Computed values

formula & space group & method & theoretical band gap [eV] \\
\hline
Mg5Zn3Se16 & R-3 & DFT-HSE06 & 2.21 \\